DFT results

CaZn₂SiAs (#107) was studied in DFT (LDA), where its calculated band gap equals 0.00 eV. ordered MgTa₀.₅Nb₀.₅N₂ (#10) was studied in DFT-r2SCAN, where its wavelength (dip in reflectance) equals 580 nm and its reflectance (dip in reflectance) equals 8 %. Within DFT-r2SCAN, Sc₆Al₂C (#225) is found to have a nearest neighbours (Sc–C) of 2.20 Å and a nearest neighbours (Sc–Al) of 3.17 Å. bismuth pyrotitanate (#9) was studied in r²SCANh, where its formation energy equals -2.42 eV per atom. Within DFT-HSE06, Tl₂CdCoF₆ (#166) is found to have a sizes of the largest moments within atomic spheres (Co) of 2.66 μB. Within rVV10, GeBi2Te4 (R-3m) is found to have a formation energy of -0.19 eV per atom. In experiments on GeBi2Te4 (R-3m), the formation enthalpy is -114 kJ/mol. Within r²SCAN+DMFT at 600 K with a fixed double counting, paramagnetic, Fe₆Al₂C (#225) (double counting: fixed, bands: r2scan, kelvin: 600) is found to have a paramagnet's gap by DMFT of 0.0 eV, a paramagnet's largest lasting local moment along one axis by DMFT of 0.94 μB and a largest instantaneous local moment along one axis by DMFT of 1.96 μB. Within DFT-r2SCAN, ordered Mg₀.₇₅Zn₀.₂₅Zr₃ (#123) is found to have a resistivity at 300 K (a) of 110 μΩ cm and a resistivity at 300 K (c) of 120 μΩ cm. CuIn5S8 (F-43m) was studied in r²SCAN+rVV10, where its net magnetic moment equals 0.00 μB per atom. Within r²SCAN+rVV10, C₉H₁₄N₂O₂S₂ (#2) is found to have an elastic constant (C11) of 29.2 GPa, an elastic constant (C12) of 4.0 GPa, an elastic constant (C13) of 3.8 GPa, an elastic constant (C22) of 17.9 GPa, an elastic constant (C23) of 10.3 GPa and an elastic constant (C33) of 22.4 GPa. Within DFT-r2SCAN, a (10-10)-oriented surface of SrGa₂As₂ (#194) is found to have a work function of 3.44 eV. Fm-3m TaC(100) on Fm-3m TaN(100) was studied in r²SCAN+rVV10, where its work of separation equals 3.56 J/m², its shortest distance across equals 2.23 Å and its contact potential equals 0.494 eV. Within DFT-r2SCAN, Pd3Au3Al2 (P-62m) is found to have a field gradient Vzz (Pd) of 8.69 ×10²¹ V/m², a field gradient's asymmetry (Pd) of 0.22, a quadrupole coupling size (Pd) of 139 MHz, a highest NQR line (Pd) of 41.2 MHz, a field gradient Vzz (Al) of 1.26 ×10²¹ V/m² and a field gradient's asymmetry (Al) of 0.00. Within DFT-r2SCAN, Li4Np3S8 (R-3m) is found to have a net magnetic moment of 0.00 μB per atom. Li₃Co₂Pt₇Ga₄ (#129) was studied in DFT-PBEsol, where its calculated band gap equals 0.00 eV. Within DFT-HSE06, C22H40N4 (P-1) is found to have a calculated band gap of 2.72 eV. ordered Al₀.₅Ga₀.₅N (#123) (1:1 superlattice) was studied in DFT-PBEsol, where its mean lattice thermal conductivity at 300 K equals 26.67 W/(m K), its lattice thermal conductivity across the c axis at 300 K equals 28.25 W/(m K), its lattice thermal conductivity along the c axis at 300 K equals 23.52 W/(m K) and its mean lattice thermal conductivity at 300 K with a single isotope of each element equals 26.83 W/(m K). Sr₂AgAu₇ (#115) was studied in DFT-r2SCAN, where its states at Fermi level with spin-orbit coupling equals 0.40 per eV per atom. Within MACE-MPA-0 (machine-learned potential), TaW₅Li₄ (#65) is found to have a volume of 16.0 Å³ per atom. Within r²SCAN+rVV10, Cs₃Eu₄Cl₁₂ (#204) is found to have a site moments (Eu) of 6.65 μB. Within DFT-r2SCAN, LaTm₃S₆ (#11) is found to have an electron mass (along b) of 0.43 m_e, an electron mass (at 12° from [101]) of 0.83 m_e and an electron mass (at 13° from [10−1]) of 1.3 m_e. Within DFT-r2SCAN, Fe₂NiB (#62) is found to have a calculated band gap of 0.00 eV. Within r²SCAN with HSE06 band edges, the point defect Al_Ga in ordered CuGa₀.₅Al₀.₅Se₂ (#121) (under the most favorable growth conditions for the defect) is found to have a formation energy with Fermi level at valence band top (charge 0) of -0.01 eV. Bi₃CuS₅ (#12) was studied in HSE06 + spin-orbit coupling, where its undoped conductivity over relaxation time (300 K) equals 0.0017 ×10¹⁸ per Ω m s, its undoped conductivity over relaxation time (600 K) equals 0.14 ×10¹⁸ per Ω m s and its undoped conductivity over relaxation time (900 K) equals 0.75 ×10¹⁸ per Ω m s. Li₄Ti₂O₅ (#65) was studied in r²SCAN+DMFT at 600 K with no U on the anions, paramagnetic, where its energy of the lowest plasmon by DMFT, for the best-conducting or the mean polarisation equals 2.26 eV. Ti5V2 (R-3m) was studied in DFT-r2SCAN, where its density equals 4.989 g/cm³, its mean distance to the nearest neighbour equals 2.645 Å, its lattice constant a equals 4.450 Å, its lattice constant c equals 19.86 Å and its mean distance from the Ti site to its first shell of neighbours equals 2.901 Å. K on Ge's site in diamond-cubic Ge (Fd-3m) was studied in DFT-HSE06 (remark: further charges may be stable), where its transition level above valence band (0/-1) equals 0.01 eV and its transition level below conduction band (0/-1) equals 0.75 eV. Within PET-OMAD-S (machine-learned potential), RbAsTe₂ (#160) is found to have a formation energy of -0.38 eV per atom. A (010)-oriented surface of ferric antimonate (#65) (top layer O, then FeSbO₂, from the bulk band edges) was studied in DFT-HSE06, where its surface ionization energy equals 8.81 eV. Pd₃Al (#65) (constrained to the Ni₃Al lattice) was studied in HSE03, where its calculated band gap equals 0.00 eV. Within DFT-r2SCAN, Rb₂SnTe₅ (#69) is found to have a lattice constant c of 15.73 Å. ordered Sn₀.₅Ge₀.₅I₂ (#10) was studied in r²SCAN+rVV10, where its calculated least direct gap equals 2.04 eV and its calculated band gap with spin-orbit coupling equals 1.82 eV.